First-principles data

Calculations on Al3Ru2Zr2Sc3 in P4/mmm (non-spin-polarized) with r²SCAN yield a formation energy per atom of -0.57 eV atom⁻¹.
With r2SCAN+rVV10, we obtain for TeO3 in P6_322 a ρ of 6.72 g cm⁻³, a formation energy ΔEcp relative to the most competing phases of 68 meV atom⁻¹ and an E_coh of 3.71 eV atom⁻¹. As measured, TeO3 (α) has a density of 5.07 g/cm³.
With GGA-PBEsol, we obtain for B1 BaS a G_Hill of 25.98 GPa, a VRH Young's modulus of 65.72 GPa, a C11 of 104.5 GPa, a C12 of 17.65 GPa, a C44 of 18.17 GPa and a Poisson's ratio (Hill) of 0.265.
With r2SCAN, of the electrons alone, at long wavelengths, we obtain for NaAsS2 in P21/c a Δn of 0.425 and a refractive index of 2.373.
With r2SCAN+rVV10, we obtain for In2AuCa in Cmcm a total magnetic moment per atom of 0.00 μB/atom.
With GGA-PBEsol, we obtain for AlInNSb in P3m1 a mean atomic volume of 21.4 Å³/atom.
Calculations on SnNiSe in Pca2_1 with r2SCAN+rVV10 yield a mean atomic volume of 18.3 Å³/atom.
Calculations on Li8Se3O in Pm-3m with RPBE (remark: doubtful) yield a direction-averaged hole mass mh (harmonic mean) of 0.890 m_e.
Calculations on ScLuO3 in Ibca with HSE yield a formation energy per atom of -3.69 eV atom⁻¹.
With r²SCAN, we obtain for rock-salt YS in Fm-3m a mean density of states in a window of roughly ±0.2 eV centred on EF of 0.440 states/eV per atom, a Fermi velocity averaged over the Fermi surface of 9.022 10⁵ m/s, a polarization-averaged intraband plasma energy of 6.892 eV and a product of resistivity and electron mean free path, averaged over directions of 9.993 10⁻¹⁶ Ω m².
Calculations on Cs2Si2Se5 in C2/c with HSE yield a computed bandgap energy of 2.98 eV.
Calculations on RbTaO4H2 in P31m with PBE0 yield a mean atomic volume of 12.3 Å³/atom.
Calculations on Ni2TaLiSb2 in R3m with r²SCAN yield a ρ of 8.81 g cm⁻³ and an E_coh of 4.45 eV atom⁻¹.
Calculations on Ca2ScSbO6 in Fm-3m with r2SCAN+rVV10 yield a formation energy per atom of -2.90 eV atom⁻¹.
With PET-OMat-S (machine-learned potential), we obtain for the (11-20) facet of ordered Ga0.5Al0.5P in P3m1 (5.7 Å thick film) a surface energy per unit area of 0.77 J/m².
Calculations on Cu2RhIr in P3m1 with r²SCAN yield a product of resistivity and electron mean free path, averaged over directions of 7.423 10⁻¹⁶ Ω m², a ρ0λ within the basal plane of 6.861 10⁻¹⁶ Ω m², a (ρλ)_c of 8.878 10⁻¹⁶ Ω m², a Poisson's ratio (Hill) of 0.310, a polycrystalline longitudinal sound velocity of 5.190 km/s and a polycrystalline transverse sound velocity of 2.721 km/s.
With r²SCAN, we obtain for LiInS2 in Pna21 an εs of 7.5.
Calculations on PbCO3 in Cc with HSE yield a computed smallest valence-to-conduction band separation at the same k-point of 5.24 eV. In experiments on PbCO3 (Pnma), the band gap is 4.4 eV.
Calculations on BiIn in P4/nmm with GGA-PBE yield a formation energy per atom of 0.00 eV atom⁻¹.
Calculations on Li4(BH4)Cl3 in P63cm with HSE yield a computed bandgap energy of 7.54 eV.
Calculations on Eu3ErGa2 in Pmc21 with r²SCAN yield a ρ of 7.32 g cm⁻³, a formation energy ΔEcp relative to the most competing phases of 25 meV atom⁻¹ and a total density of states (TDOS) at EF of 1.33 per eV per atom.
Calculations on CoCs3S3 in C2/m with GGA-PBEsol yield a total magnetic moment per atom of 0.00 μB/atom.
With r²SCAN, we obtain for Al2Be2Te5 in Imm2 a formation energy per atom of -0.49 eV atom⁻¹.
With r²SCAN, we obtain for ZnCrP in Pnma a largest local moment of 3.46 Bohr magnetons, a Js of 0.00 T, a magnitude of the spin polarization at the Fermi level of 0.0 % and an energy by which FM order is favored over the best competing order of -211 meV per magnetic atom.